Calculated properties

At the r2SCAN level, orthorhombic LaPdCuAl<sub>5</sub> in Imm2 shows a stiffness matrix element C<sub>44</sub> of 46.8 GPa, a stiffness matrix element C<sub>55</sub> of 61.5 GPa and a stiffness matrix element C<sub>66</sub> of 74.0 GPa. At the r2SCAN level, monoclinic Rh<sub>2</sub>Pd<sub>4</sub>Pt<sub>5</sub> in C2/m shows a stiffness matrix element C<sub>46</sub> of 3.8 GPa. According to r2SCAN, tetragonal Sc<sub>2</sub>RuCu<sub>2</sub> in I4/mmm has a stiffness matrix element C<sub>11</sub> of 213 GPa, a stiffness matrix element C<sub>12</sub> of 84.8 GPa, a stiffness matrix element C<sub>13</sub> of 85.4 GPa, a stiffness matrix element C<sub>33</sub> of 194 GPa, a stiffness matrix element C<sub>44</sub> of 56.1 GPa and a stiffness matrix element C<sub>66</sub> of 66.9 GPa. According to r2SCAN, monoclinic Cu<sub>3</sub>S<sub>2</sub>F<sub>2</sub> in P2<sub>1</sub>/c has a stiffness matrix element C<sub>46</sub> of -9.7 GPa. According to r2SCAN+U, CoTe6O13 in P-1 has a stiffness matrix element C<sub>11</sub> of 87.2 GPa, a stiffness matrix element C<sub>12</sub> of 28.6 GPa, a stiffness matrix element C<sub>13</sub> of 28.4 GPa, a stiffness matrix element C<sub>22</sub> of 93.6 GPa, a stiffness matrix element C<sub>23</sub> of 22.7 GPa and a stiffness matrix element C<sub>33</sub> of 92.9 GPa. At the r2SCAN+rVV10 and r2SCAN level, Ag2HgGeTeS3 in Cm shows a stiffness matrix element C<sub>44</sub> of 20.2 GPa, a stiffness matrix element C<sub>55</sub> of 17.0 GPa, a stiffness matrix element C<sub>66</sub> of 8.0 GPa, a stiffness matrix element C<sub>15</sub> of 0.5 GPa, a stiffness matrix element C<sub>25</sub> of 2.3 GPa and a stiffness matrix element C<sub>35</sub> of 0.7 GPa. At the r2SCAN level, orthorhombic CuMgScSe<sub>3</sub> in Cmcm shows a stiffness matrix element C<sub>44</sub> of 25.0 GPa, a stiffness matrix element C<sub>55</sub> of 13.2 GPa and a stiffness matrix element C<sub>66</sub> of 5.1 GPa. At the r2SCAN level, orthorhombic Tb<sub>3</sub>GaO<sub>6</sub> in Cmc2<sub>1</sub> shows a stiffness matrix element C<sub>44</sub> of 61.2 GPa, a stiffness matrix element C<sub>55</sub> of 53.2 GPa and a stiffness matrix element C<sub>66</sub> of 52.3 GPa. According to r2SCAN, alpha-Cu<sub>3</sub>V<sub>2</sub>O<sub>8</sub> in P-1 has a stiffness matrix element C<sub>24</sub> of 21.2 GPa, a stiffness matrix element C<sub>25</sub> of 7.3 GPa, a stiffness matrix element C<sub>26</sub> of -25.7 GPa, a stiffness matrix element C<sub>34</sub> of 27.5 GPa, a stiffness matrix element C<sub>35</sub> of 32.4 GPa and a stiffness matrix element C<sub>36</sub> of -7.0 GPa. At the r2SCAN+rVV10 level, triclinic C<sub>8</sub>H<sub>20</sub>S<sub>2</sub>Si<sub>2</sub> in P-1 shows a stiffness matrix element C<sub>45</sub> of 0.3 GPa, a stiffness matrix element C<sub>46</sub> of 0.7 GPa and a stiffness matrix element C<sub>56</sub> of 1.3 GPa. According to r2SCAN, monoclinic V<sub>2</sub>W<sub>2</sub>Al in C2/m has a stiffness matrix element C<sub>44</sub> of 108 GPa, a stiffness matrix element C<sub>55</sub> of 87.9 GPa, a stiffness matrix element C<sub>66</sub> of 105 GPa, a stiffness matrix element C<sub>15</sub> of -22.5 GPa and a stiffness matrix element C<sub>25</sub> of 28.5 GPa. At the r2SCAN+U level, Bi2NiMnO6 in R3 shows a stiffness matrix element C<sub>15</sub> of 5.8 GPa. According to r2SCAN+rVV10, triclinic C<sub>16</sub>H<sub>11</sub>N<sub>3</sub> in P-1 has a stiffness matrix element C<sub>44</sub> of 4.3 GPa, a stiffness matrix element C<sub>55</sub> of 9.4 GPa, a stiffness matrix element C<sub>66</sub> of 5.4 GPa, a stiffness matrix element C<sub>14</sub> of -1.3 GPa, a stiffness matrix element C<sub>15</sub> of -1.7 GPa and a stiffness matrix element C<sub>16</sub> of 3.2 GPa. According to r2SCAN, orthorhombic Zr<sub>3</sub>GeC in Cmcm has a stiffness matrix element C<sub>11</sub> of 255 GPa, a stiffness matrix element C<sub>12</sub> of 117 GPa, a stiffness matrix element C<sub>13</sub> of 100 GPa, a stiffness matrix element C<sub>22</sub> of 209 GPa, a stiffness matrix element C<sub>23</sub> of 91.3 GPa and a stiffness matrix element C<sub>33</sub> of 310 GPa. According to r2SCAN, trigonal La<sub>3</sub>Ga<sub>5</sub>SiO<sub>14</sub> in P3 has a stiffness matrix element C<sub>11</sub> of 140 GPa, a stiffness matrix element C<sub>12</sub> of 65.8 GPa, a stiffness matrix element C<sub>13</sub> of 60.1 GPa, a stiffness matrix element C<sub>33</sub> of 224 GPa, a stiffness matrix element C<sub>44</sub> of 50.2 GPa and a stiffness matrix element C<sub>14</sub> of 10.8 GPa. According to r2SCAN+rVV10, rhombohedral Mg<sub>4</sub>Te<sub>3</sub>Se in R3m has a stiffness matrix element C<sub>11</sub> of 63.2 GPa, a stiffness matrix element C<sub>12</sub> of 31.0 GPa, a stiffness matrix element C<sub>13</sub> of 27.5 GPa, a stiffness matrix element C<sub>33</sub> of 68.9 GPa, a stiffness matrix element C<sub>44</sub> of 11.8 GPa and a stiffness matrix element C<sub>14</sub> of 5.5 GPa. At the r2SCAN level, hexagonal DyNiZn in P-62m shows a stiffness matrix element C<sub>11</sub> of 135 GPa, a stiffness matrix element C<sub>12</sub> of 71.7 GPa, a stiffness matrix element C<sub>13</sub> of 81.8 GPa, a stiffness matrix element C<sub>33</sub> of 127 GPa and a stiffness matrix element C<sub>44</sub> of 40.7 GPa. According to r2SCAN+rVV10, trigonal GaGeSb in P-3m1 has a stiffness matrix element C<sub>11</sub> of 108 GPa, a stiffness matrix element C<sub>12</sub> of 33.5 GPa, a stiffness matrix element C<sub>13</sub> of 29.2 GPa, a stiffness matrix element C<sub>33</sub> of 125 GPa, a stiffness matrix element C<sub>44</sub> of 33.6 GPa and a stiffness matrix element C<sub>14</sub> of -9.3 GPa. At the r2SCAN level, monoclinic LaNi<sub>2</sub>In<sub>2</sub> in C2/m shows a stiffness matrix element C<sub>44</sub> of 50.6 GPa, a stiffness matrix element C<sub>55</sub> of 37.0 GPa, a stiffness matrix element C<sub>66</sub> of 25.6 GPa, a stiffness matrix element C<sub>15</sub> of 6.8 GPa, a stiffness matrix element C<sub>25</sub> of -15.0 GPa and a stiffness matrix element C<sub>35</sub> of -12.8 GPa. According to r2SCAN, tetragonal MgPd<sub>4</sub>Pt<sub>4</sub> in I4/mmm has a stiffness matrix element C<sub>11</sub> of 288 GPa, a stiffness matrix element C<sub>12</sub> of 130 GPa, a stiffness matrix element C<sub>13</sub> of 181 GPa, a stiffness matrix element C<sub>33</sub> of 263 GPa, a stiffness matrix element C<sub>44</sub> of 104 GPa and a stiffness matrix element C<sub>66</sub> of 55.0 GPa. At the r2SCAN level, Ni5Ir3 in Cmmm shows a stiffness matrix element C<sub>44</sub> of 135 GPa, a stiffness matrix element C<sub>55</sub> of 167 GPa and a stiffness matrix element C<sub>66</sub> of 180 GPa. According to r2SCAN, monoclinic Sr<sub>2</sub>AgIn<sub>2</sub> in C2/m has a stiffness matrix element C<sub>46</sub> of 1.5 GPa. According to r2SCAN, monoclinic LaPt<sub>3</sub>Si<sub>2</sub> in C2/m has a stiffness matrix element C<sub>11</sub> of 209 GPa, a stiffness matrix element C<sub>12</sub> of 128 GPa, a stiffness matrix element C<sub>13</sub> of 141 GPa, a stiffness matrix element C<sub>22</sub> of 216 GPa, a stiffness matrix element C<sub>23</sub> of 98.6 GPa and a stiffness matrix element C<sub>33</sub> of 202 GPa. According to r2SCAN, tetragonal Y<sub>2</sub>IrCu<sub>3</sub>Ge<sub>4</sub> in P-4m2 has a stiffness matrix element C<sub>11</sub> of 162 GPa, a stiffness matrix element C<sub>12</sub> of 85.7 GPa, a stiffness matrix element C<sub>13</sub> of 105 GPa, a stiffness matrix element C<sub>33</sub> of 180 GPa, a stiffness matrix element C<sub>44</sub> of 37.9 GPa and a stiffness matrix element C<sub>66</sub> of 36.7 GPa. At the r2SCAN level, orthorhombic InSbO<sub>4</sub> in Cmmm shows a stiffness matrix element C<sub>44</sub> of 64.9 GPa, a stiffness matrix element C<sub>55</sub> of 113 GPa and a stiffness matrix element C<sub>66</sub> of 31.9 GPa. At the r2SCAN+rVV10 level, trigonal Ni(BrO<sub>4</sub>)<sub>2</sub>·6H<sub>2</sub>O in P-3 shows a stiffness matrix element C<sub>11</sub> of 35.1 GPa, a stiffness matrix element C<sub>12</sub> of 21.6 GPa, a stiffness matrix element C<sub>13</sub> of 19.3 GPa, a stiffness matrix element C<sub>33</sub> of 36.0 GPa, a stiffness matrix element C<sub>44</sub> of 15.4 GPa and a stiffness matrix element C<sub>14</sub> of -0.2 GPa. At the r2SCAN level, monoclinic Be<sub>3</sub>(PO<sub>4</sub>)<sub>2</sub> in C2/c shows a stiffness matrix element C<sub>46</sub> of 8.6 GPa. At the r2SCAN+rVV10 level, triclinic C<sub>5</sub>H<sub>9</sub>N<sub>3</sub>S in P-1 shows a stiffness matrix element C<sub>45</sub> of -4.0 GPa, a stiffness matrix element C<sub>46</sub> of 4.8 GPa and a stiffness matrix element C<sub>56</sub> of -2.4 GPa. At the r2SCAN level, monoclinic Sc<sub>8</sub>CoAg<sub>2</sub> in C2/m shows a stiffness matrix element C<sub>46</sub> of 3.8 GPa. According to r2SCAN, tetragonal Y<sub>4</sub>ZrN<sub>5</sub> in I4/m has a stiffness matrix element C<sub>11</sub> of 377 GPa, a stiffness matrix element C<sub>12</sub> of 93.6 GPa, a stiffness matrix element C<sub>13</sub> of 91.3 GPa, a stiffness matrix element C<sub>33</sub> of 374 GPa, a stiffness matrix element C<sub>44</sub> of 135 GPa and a stiffness matrix element C<sub>66</sub> of 140 GPa. At the r2SCAN level, orthorhombic La<sub>2</sub>IrS<sub>5</sub> in Pbam shows a stiffness matrix element C<sub>11</sub> of 93.7 GPa, a stiffness matrix element C<sub>12</sub> of 56.9 GPa, a stiffness matrix element C<sub>13</sub> of 59.4 GPa, a stiffness matrix element C<sub>22</sub> of 142 GPa, a stiffness matrix element C<sub>23</sub> of 52.2 GPa and a stiffness matrix element C<sub>33</sub> of 200 GPa. At the r2SCAN level, monoclinic Ba<sub>8</sub>Pt<sub>3</sub>Ag<sub>2</sub> in C2/m shows a stiffness matrix element C<sub>46</sub> of 2.6 GPa.